First-principles data

1. cubic NaSbTe$_{2}$ in #227: r2SCAN+rVV10 total magnetic moment 0.00 μB/formula unit